- VWO4 (Cmmm): DFT (PBE) cell volume 126.9 Å³, number of atoms in the cell 12, volume per atom 10.57 Å³
- WNa3KO5 (C2/m): r2SCAN+rVV10 volume of the conventional unit cell (40 atoms) 575.6 Å³, volume per atom 14.39 Å³
- TiNbCN (Pmm2): DFT (r2SCAN) unit cell volume 43.07 Å³, number of atoms in the cell 4
- SnGaPdLa (R3m): PET-OMAD-S (machine-learned potential) unit cell volume (hexagonal axes) 271.6 Å³, number of formula units Z 3
- Sn3As2S6 (P-3): r2SCAN+rVV10 conventional cell volume 274.3 Å³, number of formula units Z 1
- SnGa2Zn2 (P-3m1): r2SCAN+rVV10 volume of the conventional unit cell (5 atoms) 97.21 Å³
- Ba2P (Pnnm): PET-OMat-S (machine-learned potential) unit cell volume (Z = 2) 276.9 Å³
- In6P2AsSb3 (P3m1): DFT (PBEsol) unit cell volume 364.0 Å³, number of formula units Z 1
- CaMg3SiN4 (I41/a): hybrid DFT (HSE06) unit-cell volume 1732 Å³, number of formula units Z 16
- Sr4CaMg4Co3P8O32 (P1): r2SCAN+U conventional cell volume (Z = 1) 623.0 Å³
- ScAlO3 (R32): MACE-MPA-0 (machine-learned potential) unit cell volume (hexagonal axes) 309.8 Å³, number of formula units Z 6, volume per atom 10.33 Å³
- TcIrFe2O8 (Imm2): DFT (r2SCAN) unit cell volume 249.8 Å³, number of atoms in the cell 24, volume per atom 10.41 Å³
- Na2Au3Zn (R-3m): r2SCAN+rVV10 volume of the conventional unit cell (hexagonal axes, 18 atoms) 340.2 Å³
- VFeBa2O6 (Pmm2): PET-OMat-S (machine-learned potential) cell volume (Z = 1) 134.2 Å³, volume per atom 13.42 Å³
- Sc5TaN6 (C2/m): DFT (PBEsol) cell volume 261.1 Å³, number of formula units Z 2
- Au2Ru3Y8 (Cmmm): DFT (r2SCAN) unit-cell volume 660.1 Å³, number of atoms in the cell 26